Calculated properties

Compound & Symmetry & Functional & Remark & Result \\
\hline
Ta5Ca2O9 & #123 & r2SCAN meta-GGA & - & unit cell volume 202.1 Å³; number of atoms in the cell 16; volume per atom 12.63 Å³ \\
AuTaCl7 & C2 & r2SCAN+D4 & - & cell volume (36 atoms) 1034 Å³ \\
InSc3Y2N6 & #8 & PET-OMAD-S (machine-learned potential) & - & unit cell volume 299.0 Å³; number of formula units Z 2; volume per atom 12.46 Å³ \\
Cs2In2Te6O16 & #2 & revTPSS & - & unit cell volume 485.7 Å³; number of formula units Z 1 \\
La2GaGe3 & Fmmm & r2SCAN meta-GGA & - & unit cell volume (48 atoms) 1144 Å³ \\
Mg7NaK3Rb3H8F13 & #25 & r2SCAN meta-GGA & - & unit cell volume 450.1 Å³; number of formula units Z 1 \\
Sr5GeAs2 & #82 & r2SCAN meta-GGA & - & cell volume (Z = 16) 4412 Å³ \\
Hf2TiN & Immm & r2SCAN meta-GGA & - & volume of the unit cell (8 atoms) 129.8 Å³ \\
Fe7Co2 & P-3m1 & r2SCAN meta-GGA & - & unit cell volume 103.1 Å³; number of formula units Z 1 \\
rock-salt BiSc & #225 & DFT (PBE) & - & unit cell volume (Z = 4) 222.2 Å³ \\
Ga2Al2PAs3 & Amm2 & GFN1-xTB (tight binding) & - & unit-cell volume 359.6 Å³; number of formula units Z 2 \\
antiperovskite Ni3CdC & Pm-3m & r2SCAN meta-GGA & - & cell volume (Z = 1) 55.95 Å³ \\
CrMn2Si & #139 & DFT-LDA & doubtful & unit cell volume (Z = 4) 169.2 Å³ \\
NaLiGa4 & P6/mmm & r2SCAN meta-GGA & - & unit-cell volume 114.5 Å³; number of formula units Z 1 \\
AsSBr & #186 & PET-OMat-S+D3(BJ) (machine-learned potential) & - & volume of the conventional unit cell (Z = 2) 145.6 Å³; volume per atom 24.27 Å³ \\
stannite SnCdAg2Se4 & - & DFT (PBEsol) & - & unit-cell volume 435.1 Å³; number of atoms in the cell 16 \\
Hf3Si & #86 & r2SCAN meta-GGA & - & unit cell volume 633.3 Å³; number of atoms in the cell 32 \\
VSb4 & C2/c & rMS-RPBEl & doubtful: it relaxed to a cell whose proportions differ from the given one's by over 8% & cell volume V 574.2 Å³; number of formula units Z 4 \\
D022 Al3Nb & #139 & vdW-DF-cx & - & cell volume (8 atoms) 127.0 Å³ \\
PbBaSe2 & #123 & DFT (PBEsol) & - & volume of the conventional unit cell 127.8 Å³; number of formula units Z 1 \\
hexagonal AlYO3 & - & BLYP & - & unit cell volume 122.9 Å³; number of formula units Z 2; volume per atom 12.29 Å³ \\
CsBiHf2O6 & Pmc21 & DFT (PBEsol) & - & unit cell volume (20 atoms) 289.8 Å³; volume per atom 14.49 Å³ \\
Sn9Ni4Mg11 & #65 & r2SCAN meta-GGA & - & cell volume V (Z = 2) 974.4 Å³ \\
Nb2BaCsSe6 & #187 & r2SCAN+rVV10 & - & unit cell volume (Z = 1) 275.6 Å³; volume per atom 27.56 Å³ \\